Task: estimate the r2SCAN meta-GGA result for Mg3HfPt4 in Pmma.
Answer: mean Bader atomic volume of magnesium 5.2 Å³, mean Bader atomic volume of hafnium 12.5 Å³ and mean Bader atomic volume of platinum 25.4 Å³

Task: estimate the HSE06+SOC result for positive charge carriers (holes) in β-Li2TiO3.
Answer: highest power factor normalised by the relaxation time at room temperature 22 ×10¹⁰ W/(m K² s), highest power factor normalised by the relaxation time at 600 K 47 ×10¹⁰ W/(m K² s) and highest power factor normalised by the relaxation time at 900 K 59 ×10¹⁰ W/(m K² s)

Q: What does r²SCAN with HSE06 band edges give for a Zr atom occupying an Y lattice site (Zr(Y)) in Sr6Y2Ga4O15 in C2 (optimal growth conditions for forming the defect) (remark: further charges may be stable)?
A: The midgap formation energy is -0.38 eV.

Task: estimate the r2SCAN meta-GGA result for Zn substituting for Co (site 1 of 2) in Sc5Co4Ni in P4/mmm (1 in 16).
Answer: lattice parameter along the a axis 3.162 Å, length of lattice vector c 15.73 Å, avg. dopant–NN distance (8 neighbors) 2.810 Å and ΔV_atom/V_atom 1.556 %

Q: What does r²SCAN+rVV10 give for PbBi4S7 in Cm?
A: The conduction-band effective mass along b is 0.14 mₑ, the electron mass 5° off the a-axis is 0.24 mₑ and the effective mass of electrons at an angle of 5° to the normal of the ab plane is 1.4 mₑ.

Q: What does r²SCAN with HSE06 band edges give for an O monovacancy (V(O)) in LaBiCu2O2Se2 in P4mm (optimal growth conditions for forming the defect) (remark: further charges may be stable)?
A: The defect formation energy ΔHD,q (q = +2, EF = EV) is 0.89 eV and the defect formation energy ΔHD,q (q = 0, EF = EV) is 2.15 eV.

Q: What does HSE06+SOC give for electrons as charge carriers in Ca2RuH6 in Fm-3m?
A: The absolute Seebeck coefficient S(T = 900 K) at doping level N = 1e+18 cm⁻³ is -687 μV/K, the absolute Seebeck coefficient S(T = 900 K) at doping level N = 1e+19 cm⁻³ is -489 μV/K, the absolute Seebeck coefficient S(T = 900 K) at doping level N = 1e+20 cm⁻³ is -294 μV/K and the absolute Seebeck coefficient S(T = 900 K) at doping level N = 1e+21 cm⁻³ is -122 μV/K.

Q: What does r2SCAN meta-GGA give for the Al3BS6 (001) surface in P21?
A: The surface ionisation energy is 7.0 eV.

Task: estimate the vdW-DF2 result for ScMnTiSi2 in C2/m.
Answer: calculated bandgap 0.0 eV

Task: estimate the DFT (PBEsol) result for ordered CdTe0.75S0.25 in P-43m.
Answer: lattice thermal conductivity (κxx + κyy + κzz)/3 at room temperature 3.676 W/m·K and average κL at room temperature (isotopically pure) 3.717 W/m·K

Q: What does r2SCAN meta-GGA give for a Sn–Zr defect pair (Sn(Ga)–Zr(Ga)) in monoclinic Ga2O3 (remark: at or just beyond a band edge in HSE06)?
A: The (2+/0) charge transition level above the VBM is 3.41 eV.

Task: estimate the r2SCAN meta-GGA result for Sc2Co3Si5 in C2/c (remark: the magnetic order is undecided).
Answer: maximum magnetic moment on an individual atom 0.49 μ_B, volume magnetization μ0M 0.00 T, spin polarization ratio at the Fermi energy (absolute value) 0.00 % and magnetic energy difference ΔE = E_other − EFM (lowest-energy other order) -3 meV per magnetic atom